## tetragonal lead oxide PbO$_{2}$ (I4$_{1}$/amd, tetragonal)
MACE-MPA-0 (machine-learned potential) results
conventional cell volume (Z = 4): 199.7 Å³